We ran r²SCAN+SOC on rhombohedral CrFe₈Nb₃ (space group R3m, No. 160) and found that its anisotropy constant K is 0.74 MJ/m³, its magnetocrystalline anisotropy energy is 0.083 meV per magnetic atom, its μ₀H_K is 1.3 T, its hardness parameter κ is 0.69, its theoretical limit of the magnetic energy product (BH)_max is 395 kJ/m³ and its spin magnetization μ₀M is 1.41 T.
We ran r²SCAN+SOC on trigonal Cl₆CsVY (space group P312, No. 149) and found that its anisotropy constant K is -0.0036 MJ/m³, its magnetocrystalline anisotropy energy is -0.0067 meV per magnetic atom and its spin magnetization μ₀M is 0.12 T.
We ran r²SCAN+SOC on orthorhombic Pd₅V₃ (space group Cmmm, No. 65) and found that its anisotropy constant K is 0.39 MJ/m³ and its magnetocrystalline anisotropy energy is 0.096 meV per magnetic atom.
We ran r²SCAN+SOC on orthorhombic CrNi₅Pt₆ (space group Immm, No. 71) and found that its anisotropy constant K is 0.75 MJ/m³, its magnetocrystalline anisotropy energy is 0.12 meV per magnetic atom, its μ₀H_K is 8.8 T, its hardness parameter κ is 4.55, its theoretical limit of the magnetic energy product (BH)_max is 9 kJ/m³ and its spin magnetization μ₀M is 0.21 T.
When tetragonal AlRh₂V (space group I4/mmm, No. 139) is calculated with r²SCAN+SOC, the anisotropy constant K is 0.33 MJ/m³, the magnetocrystalline anisotropy energy is 0.11 meV per magnetic atom, the μ₀H_K is 3.7 T, the hardness parameter κ is 2.87, the theoretical limit of the magnetic energy product (BH)_max is 10 kJ/m³ and the spin magnetization μ₀M is 0.22 T.
When rhombohedral MnS₆Sc₂Zr (space group R3, No. 146) is calculated with r²SCAN+SOC, the anisotropy constant K is 0.017 MJ/m³ and the magnetocrystalline anisotropy energy is 0.022 meV per magnetic atom.
We ran r²SCAN+SOC on rhombohedral Fe₃MnTi₂ (space group R3̄m, No. 166) and found that its anisotropy constant K is 0.48 MJ/m³, its magnetocrystalline anisotropy energy is 0.061 meV per magnetic atom, its μ₀H_K is 1.2 T, its hardness parameter κ is 0.79, its theoretical limit of the magnetic energy product (BH)_max is 192 kJ/m³ and its spin magnetization μ₀M is 0.98 T.